{"compound": "V6Mn5Ga", "space_group": "Immm", "method": "r2SCAN meta-GGA", "energy above the hull (EAH) [meV per atom]": 47, "atomisation energy per atom [eV per atom]": 4.12, "total DOS at the Fermi energy [per eV per atom]": 0.73, "Sommerfeld constant without mass enhancement [mJ/(mol K²)]": 20.5, "ρ_calc [g/cm³]": 6.63}
{"compound": "SrAu2S2", "space_group": "I4_1/amd", "method": "r2SCAN+rVV10", "heat capacity at constant volume (50 K) [J/(mol K)]": 58.0, "heat capacity at constant volume (100 K) [J/(mol K)]": 84.5, "heat capacity at constant volume (200 K) [J/(mol K)]": 108.5, "heat capacity at constant volume (298 K) [J/(mol K)]": 116.5, "heat capacity at constant volume (600 K) [J/(mol K)]": 122.5, "heat capacity at constant volume (1000 K) [J/(mol K)]": 124.0}
{"compound": "La2RuC4", "space_group": "Ibam", "method": "PBEsol+DMFT at 600 K with a fixed double counting", "magnetic-ion contribution to the states at the poorer edge of the DMFT gap (0 if there is no gap or a wide band sets it) [%]": 0.00, "electronic heat capacity coefficient by DMFT [mJ/(mol K²)]": 3.185}
{"compound": "AgSH (silver(I) hydrosulfide)", "space_group": "Aem2", "method": "r2SCAN+rVV10", "vibrational entropy at 50 K [J/(mol K)]": 21.0, "vibrational entropy at 100 K [J/(mol K)]": 41.7, "vibrational entropy at 200 K [J/(mol K)]": 71.1, "vibrational entropy at 298 K [J/(mol K)]": 92.4, "vibrational entropy at 600 K [J/(mol K)]": 134.7, "vibrational entropy at 1000 K [J/(mol K)]": 168.6}
{"compound": "VAu", "space_group": "P4/mmm", "system": "-1.5% uniaxial strain along [001]", "method": "PBEsol+DMFT", "γ_el [mJ/(mol K²)]": 14.770}
{"compound": "1T-titanium(IV) selenide (TiSe2)", "system": "+1.2% uniaxial strain along [11-20]", "method": "PBEsol+DMFT", "γ_el [mJ/(mol K²)]": 1.638}
{"compound": "2H-NbSe2", "space_group": "P63/mmc", "system": "+4.5% shear strain between [1-100] and [0001]", "method": "PBEsol+DMFT", "γ_el [mJ/(mol K²)]": 8.367, "experiment": "unstrained NbSe2 (P63/mmc): Sommerfeld coefficient 20.49 mJ/(mol K²)"}
{"compound": "Fe-doped CuSn (Fe on 2/10 Cu sites)", "method": "r2SCAN meta-GGA", "excess volume relative to the pure elements [%]": -4.73, "formation enthalpy [eV/atom]": -0.00883, "decomposition energy (compound minus competing phases) [eV/atom]": 0.032}
{"compound": "Zr8Fe3Cu", "space_group": "C222", "method": "r2SCAN meta-GGA", "energy above the hull (EAH) [meV per atom]": 93, "atomisation energy per atom [eV per atom]": 5.30, "total DOS at the Fermi energy [per eV per atom]": 1.13, "Sommerfeld constant without mass enhancement [mJ/(mol K²)]": 31.8, "ρ_calc [g/cm³]": 6.98}
{"compound": "WCo5", "space_group": "P-62m", "method": "PBEsol+DMFT", "γ_el [mJ/(mol K²)]": 40.296}
{"compound": "CaIn2P2", "space_group": "P6_3/mmc", "method": "r2SCAN meta-GGA", "vibrational entropy at 50 K [J/(mol K)]": 18.5, "vibrational entropy at 100 K [J/(mol K)]": 56.0, "vibrational entropy at 200 K [J/(mol K)]": 119.5, "vibrational entropy at 298 K [J/(mol K)]": 164.0, "vibrational entropy at 600 K [J/(mol K)]": 248.0, "vibrational entropy at 1000 K [J/(mol K)]": 311.0}
{"compound": "melt-quenched amorphous 59.1SnO2·13.6Ga2O3·27.3ZnO", "method": "r2SCAN+rVV10", "remark": "a learned potential made the glass", "vibrational entropy (300 K) [k_B per atom]": 2.43, "zero-point vibrational energy [meV per atom]": 67.3}
{"compound": "SrNiGe2", "space_group": "R-3m", "method": "r2SCAN meta-GGA", "energy above the hull (EAH) [meV per atom]": 16, "atomisation energy per atom [eV per atom]": 4.08, "total DOS at the Fermi energy [per eV per atom]": 0.30, "Sommerfeld constant without mass enhancement [mJ/(mol K²)]": 2.88, "ρ_calc [g/cm³]": 5.99}
{"compound": "Ba3Ca2Au3", "space_group": "Cmcm", "method": "r2SCAN meta-GGA", "energy above the hull (EAH) [meV per atom]": 34, "atomisation energy per atom [eV per atom]": 3.20, "total DOS at the Fermi energy [per eV per atom]": 0.83, "Sommerfeld constant without mass enhancement [mJ/(mol K²)]": 15.68, "ρ_calc [g/cm³]": 6.43, "ΔE_f with SOC [eV per atom]": -0.636}
{"compound": "LaIr3Pt2", "space_group": "P6/mmm", "method": "r2SCAN meta-GGA", "energy above the hull (EAH) [meV per atom]": 36, "atomisation energy per atom [eV per atom]": 6.67, "total DOS at the Fermi energy [per eV per atom]": 0.74, "Sommerfeld constant without mass enhancement [mJ/(mol K²)]": 10.50, "ρ_calc [g/cm³]": 16.94, "ΔE_f with SOC [eV per atom]": -0.556}
{"compound": "CaLuO(BO3)", "space_group": "Pnma", "method": "r2SCAN meta-GGA", "vibrational entropy at 50 K [J/(mol K)]": 8.4, "vibrational entropy at 100 K [J/(mol K)]": 32.2, "vibrational entropy at 200 K [J/(mol K)]": 83.3, "vibrational entropy at 298 K [J/(mol K)]": 127.4, "vibrational entropy at 600 K [J/(mol K)]": 224.7, "vibrational entropy at 1000 K [J/(mol K)]": 306.6}
{"compound": "Ti4VRu5", "space_group": "P4/mmm", "method": "r2SCAN meta-GGA", "energy above the hull (EAH) [meV per atom]": 13, "atomisation energy per atom [eV per atom]": 6.21, "total DOS at the Fermi energy [per eV per atom]": 0.34, "Sommerfeld constant without mass enhancement [mJ/(mol K²)]": 8.1, "ρ_calc [g/cm³]": 8.74}
{"compound": "PtIn6Ga2O8", "space_group": "Fm-3m", "method": "r2SCAN meta-GGA", "vibrational entropy at 50 K [J/(mol K)]": 34, "vibrational entropy at 100 K [J/(mol K)]": 119, "vibrational entropy at 200 K [J/(mol K)]": 282, "vibrational entropy at 298 K [J/(mol K)]": 413, "vibrational entropy at 600 K [J/(mol K)]": 682, "vibrational entropy at 1000 K [J/(mol K)]": 891}
{"compound": "Zr3NbRu4", "space_group": "Pmmm", "method": "r2SCAN meta-GGA", "energy above the hull (EAH) [meV per atom]": 28, "atomisation energy per atom [eV per atom]": 6.68, "total DOS at the Fermi energy [per eV per atom]": 0.50, "Sommerfeld constant without mass enhancement [mJ/(mol K²)]": 9.36, "ρ_calc [g/cm³]": 9.48}
{"compound": "YAlN2", "space_group": "C2/m", "method": "r2SCAN meta-GGA", "frequency of the lowest Γ-point optical mode (negative values denote imaginary frequencies) [1/cm]": 157.3, "average linear CTE at 300 K [ppm/K]": 4.609, "mean Gruneisen parameter ⟨γ⟩ (300 K)": 0.839, "heat capacity at 300 K under constant pressure [J/(mol K)]": 72.28, "absolute entropy at 298.15 K [J/(mol K)]": 64.92}
{"compound": "Au2InSn2", "space_group": "P21/m", "method": "r2SCAN meta-GGA", "energy above the hull (EAH) [meV per atom]": 65, "atomisation energy per atom [eV per atom]": 3.27, "total DOS at the Fermi energy [per eV per atom]": 0.41, "Sommerfeld constant without mass enhancement [mJ/(mol K²)]": 4.85, "ρ_calc [g/cm³]": 10.49, "ΔE_f with SOC [eV per atom]": -0.120}
{"compound": "forsterite (dimagnesium silicate) (Mg2SiO4)", "space_group": "Pnma", "method": "r2SCAN meta-GGA", "heat capacity at constant volume (50 K) [J/(mol K)]": 5.6, "heat capacity at constant volume (100 K) [J/(mol K)]": 32.2, "heat capacity at constant volume (200 K) [J/(mol K)]": 85.4, "heat capacity at constant volume (298 K) [J/(mol K)]": 116.9, "heat capacity at constant volume (600 K) [J/(mol K)]": 154.7, "heat capacity at constant volume (1000 K) [J/(mol K)]": 166.6, "experiment": "heat capacity 118.49 J/(mol K) (forsterite, 298 K)"}
{"compound": "monoclinic LaCu6", "method": "r2SCAN meta-GGA", "energy above the hull (EAH) [meV per atom]": 11, "atomisation energy per atom [eV per atom]": 4.01, "total DOS at the Fermi energy [per eV per atom]": 0.42, "Sommerfeld constant without mass enhancement [mJ/(mol K²)]": 6.93, "ρ_calc [g/cm³]": 8.28, "experiment": "LaCu6 (phase not stated): Sommerfeld coefficient 7.7 mJ/(mol K²)"}
{"compound": "La2Ru2Ga2B", "space_group": "C2/m", "method": "r2SCAN meta-GGA", "energy above the hull (EAH) [meV per atom]": 38, "atomisation energy per atom [eV per atom]": 5.22, "total DOS at the Fermi energy [per eV per atom]": 0.63, "Sommerfeld constant without mass enhancement [mJ/(mol K²)]": 10.43, "ρ_calc [g/cm³]": 7.50}
{"compound": "Ni3Sn4 with Fe on 1 of 9 Ni sites", "method": "r2SCAN meta-GGA", "excess volume relative to the pure elements [%]": -11.8, "formation enthalpy [eV/atom]": -0.199, "decomposition energy (compound minus competing phases) [eV/atom]": 0.020}
{"compound": "V2MoCr", "space_group": "Fm-3m", "method": "DFT (PBEsol)", "frequency of the lowest Γ-point optical mode (negative values denote imaginary frequencies) [1/cm]": 245.5, "average linear CTE at 300 K [ppm/K]": 6.623, "mean Gruneisen parameter ⟨γ⟩ (300 K)": 1.612, "heat capacity at 300 K under constant pressure [J/(mol K)]": 92.84, "absolute entropy at 298.15 K [J/(mol K)]": 100.28}
{"compound": "La6Mg4Pd13", "space_group": "Im-3m", "method": "r2SCAN meta-GGA", "energy above the hull (EAH) [meV per atom]": 3, "atomisation energy per atom [eV per atom]": 4.46, "total DOS at the Fermi energy [per eV per atom]": 0.32, "Sommerfeld constant without mass enhancement [mJ/(mol K²)]": 17.5, "ρ_calc [g/cm³]": 8.05}
{"compound": "Sr3La3YTe8", "space_group": "R-3m", "method": "r2SCAN+rVV10", "energy above the hull (EAH) [meV per atom]": 35, "atomisation energy per atom [eV per atom]": 4.73, "total DOS at the Fermi energy [per eV per atom]": 0.35, "Sommerfeld constant without mass enhancement [mJ/(mol K²)]": 12.4, "ρ_calc [g/cm³]": 5.39, "ΔE_f with SOC [eV per atom]": -1.864}
{"compound": "melt-quenched amorphous (Al2O3)0.87(La2O3)0.13", "method": "r2SCAN+rVV10", "remark": "a learned potential made the glass", "vibrational entropy (300 K) [k_B per atom]": 1.79, "zero-point vibrational energy [meV per atom]": 86.0}
{"compound": "CaMg5Sn6", "space_group": "Immm", "method": "r2SCAN meta-GGA", "energy above the hull (EAH) [meV per atom]": 117, "atomisation energy per atom [eV per atom]": 2.70, "total DOS at the Fermi energy [per eV per atom]": 0.39, "Sommerfeld constant without mass enhancement [mJ/(mol K²)]": 11.0, "ρ_calc [g/cm³]": 5.00, "ΔE_f with SOC [eV per atom]": -0.181}
{"compound": "Sc2W2C3", "space_group": "C2/m", "method": "r2SCAN meta-GGA", "energy above the hull (EAH) [meV per atom]": 57, "atomisation energy per atom [eV per atom]": 7.14, "total DOS at the Fermi energy [per eV per atom]": 0.28, "Sommerfeld constant without mass enhancement [mJ/(mol K²)]": 4.62, "ρ_calc [g/cm³]": 8.99, "ΔE_f with SOC [eV per atom]": -0.438}
{"compound": "Hf2ZnP", "space_group": "P2_1/m", "method": "r2SCAN meta-GGA", "energy above the hull (EAH) [meV per atom]": 61, "atomisation energy per atom [eV per atom]": 5.23, "total DOS at the Fermi energy [per eV per atom]": 0.45, "Sommerfeld constant without mass enhancement [mJ/(mol K²)]": 4.24, "ρ_calc [g/cm³]": 11.15, "ΔE_f with SOC [eV per atom]": -0.835}